| formula | theory | remark | result |
|---|---|---|---|
| amorphous Ge20Te74Se6 | r2SCAN+rVV10 | a learned potential made the glass | harmonic heat capacity (100 K) 0.175 J/(g K); harmonic heat capacity (150 K) 0.196 J/(g K); harmonic heat capacity (200 K) 0.205 J/(g K); harmonic heat capacity (250 K) 0.210 J/(g K); harmonic heat capacity (300 K) 0.213 J/(g K); harmonic heat capacity (400 K) 0.216 J/(g K) |
| amorphous As22Si16Se62 | r2SCAN+rVV10 | a learned potential made the glass | harmonic heat capacity (100 K) 0.224 J/(g K); harmonic heat capacity (150 K) 0.273 J/(g K); harmonic heat capacity (200 K) 0.301 J/(g K); harmonic heat capacity (250 K) 0.317 J/(g K); harmonic heat capacity (300 K) 0.328 J/(g K); harmonic heat capacity (400 K) 0.339 J/(g K) |
| non-crystalline SiO2-B2O3 (molar ratio 78.8:21.2) | r2SCAN+rVV10 | a learned potential made the glass | harmonic heat capacity (500 K) 1.03 J/(g K); harmonic heat capacity (600 K) 1.11 J/(g K) |
| non-crystalline HfO2-Ta2O5-ZrO2 (molar ratio 69.9:22.7:7.4) | r2SCAN+rVV10 | a learned potential made the glass | harmonic heat capacity (100 K) 0.122 J/(g K); harmonic heat capacity (150 K) 0.179 J/(g K); harmonic heat capacity (200 K) 0.224 J/(g K); harmonic heat capacity (250 K) 0.258 J/(g K); harmonic heat capacity (300 K) 0.284 J/(g K); harmonic heat capacity (400 K) 0.317 J/(g K) |
| non-crystalline HfO2-SiO2 (42 mol% SiO2, balance HfO2) | r2SCAN+rVV10 | a learned potential made the glass | harmonic heat capacity (500 K) 0.429 J/(g K); harmonic heat capacity (600 K) 0.450 J/(g K) |
| a-Fe64P20Ta16 | r2SCAN meta-GGA | a learned potential made the glass | harmonic heat capacity (500 K) 0.339 J/(g K); harmonic heat capacity (600 K) 0.343 J/(g K) |
| non-crystalline Ge45Se29Te15Sb11 | r2SCAN+rVV10 | a learned potential made the glass | harmonic heat capacity (500 K) 0.279 J/(g K); harmonic heat capacity (600 K) 0.280 J/(g K) |
| a-Co64B27Mo9 | r2SCAN meta-GGA | a learned potential made the glass | harmonic heat capacity (100 K) 0.207 J/(g K); harmonic heat capacity (150 K) 0.300 J/(g K); harmonic heat capacity (200 K) 0.360 J/(g K); harmonic heat capacity (250 K) 0.399 J/(g K); harmonic heat capacity (300 K) 0.425 J/(g K); harmonic heat capacity (400 K) 0.456 J/(g K) |